Computed values

According to r2SCAN+U, quasi-harmonic to first order, CaV2As2O8F2 in No. 5 has a r2SCAN+U mean linear CTE at 300 K of 5.3 ppm/°C, a mean linear thermal expansion coefficient from 300 to 1000 K calculated with r2SCAN+U of 6.8 ppm/°C, an average Grüneisen parameter at 300 K (r2SCAN+U) of 0.54 and a (∂p/∂T)_V (300 K, r2SCAN+U) of 1.27 MPa/K.